compound; symmetry; functional; result
Ca₂NbN₃; C2/c; r²SCAN; "volume of the conventional unit cell (48 atoms) 755.4 Å³; volume per atom 15.74 Å³"
Nb₂WMo₄; R3m; PBEsol; "unit cell volume (hexagonal axes, 21 atoms) 334.1 Å³; volume per atom 15.91 Å³"
LaNdAl₂O₆; I4̄2m; r²SCAN; cell volume (20 atoms) 215.0 Å³
Zr₂InS₃; P3̄m1; LDA; "cell volume V 121.2 Å³; number of atoms in the cell 6"
ZrWC₂; P4/mmm; r²SCAN; "unit cell volume 45.96 Å³; number of atoms in the cell 4"
Li₃ScCl₆; P6₃/mcm; r2SCAN+rVV10; conventional cell volume (Z = 4) 808.0 Å³
In; P4₁32; r²SCAN; unit cell volume (20 atoms) 542.5 Å³
GeSi2O6; C2; rigid-ion Morse (force field); "unit cell volume 247.4 Å³; number of formula units Z 2; volume per atom 13.74 Å³"
TiTa2Mn3; P4/mmm; PET-OMat-S (machine-learned potential); unit cell volume (6 atoms) 83.93 Å³
CoPtCuAl₆; P4mm; PBEsol; "cell volume V 143.3 Å³; number of formula units Z 1"
Cd2PdF8; C2/m; r²SCAN; cell volume V (Z = 2) 297.9 Å³
TiNbO₄; P4̄2₁m; PBE; "unit cell volume 137.6 Å³; number of atoms in the cell 12"